Simulation summary

kyawthuite (BiSbO4) (C2/c) / vdW-DF-cx / cell volume (Z = 4) 312.2 Å³
Ac2CoCrO6 (R-3) / r²SCAN+U / cell volume (hexagonal axes, Z = 3) 360.0 Å³
Sr₃PbH₂ (Cmcm) / r²SCANh / unit cell volume 659.5 Å³ / number of atoms in the cell 24
Mg₄SnSe₅ (Immm) / PET-OMAD-S (machine-learned potential) / conventional cell volume (20 atoms) 431.2 Å³